amorphous Sn49Al40In11 oxide | r2SCAN+rVV10 (remark: a learned potential made the glass; this method failed its lab check; its conductivities tend to be low) | Allen-Feldman thermal conductivity at 600 K: 1.02 W m⁻¹ K⁻¹
amorphous BaTiO3 | r2SCAN+rVV10 (remark: a learned potential made the glass; this method failed its lab check; its conductivities tend to be low) | Allen-Feldman thermal conductivity at 600 K: 0.590 W m⁻¹ K⁻¹
Te0.53S0.25Ga0.22 glass | r2SCAN+rVV10 (remark: a learned potential made the glass; the alloy has partly unmixed; this method failed its lab check; its conductivities tend to be low) | Allen-Feldman thermal conductivity at 600 K: 0.140 W m⁻¹ K⁻¹
Si-B glass (9 at.% B, balance Si, 2.336 g/cm3) | r2SCAN+rVV10 (remark: a learned potential made the glass; this method failed its lab check; its conductivities tend to be low) | Allen-Feldman thermal conductivity at 100 K: 0.475 W m⁻¹ K⁻¹ | Allen-Feldman thermal conductivity at 150 K: 0.629 W m⁻¹ K⁻¹ | Allen-Feldman thermal conductivity at 200 K: 0.716 W m⁻¹ K⁻¹ | Allen-Feldman thermal conductivity at 250 K: 0.767 W m⁻¹ K⁻¹ | Allen-Feldman thermal conductivity at 400 K: 0.833 W m⁻¹ K⁻¹ | Allen-Feldman thermal conductivity at 500 K: 0.850 W m⁻¹ K⁻¹